Computed values

Crystal  Symmetry  Method  Net moment [μB/atom]
Cu2MnSSe3Sn  Cm, no. 8  r²SCAN+rVV10  0.62